{"formula": "Ti4Pt4Ge3Si", "sg": "Amm2", "xc": "PET-OMAD-S (machine-learned potential)", "conventional cell volume [Å³]": 410.3, "number of formula units Z": 2}
{"formula": "SrPb2Te3", "sg": "P-3m1", "xc": "PBEsol", "volume of the conventional unit cell (6 atoms) [Å³]": 207.2}